First-principles data

When the (110) cubic BaO3Ti surface (Pm-3m) (terminated by a half-occupied layer of O, with BaTiO beneath) is calculated with r²SCAN, the mean in-plane tensile surface stress is -1.3 N/m. We ran PET-MAD-S 1.6 (machine-learned potential) on RbPbRhF6 (F-43m) and found that its volume per atom is 14.7 A^3/atom.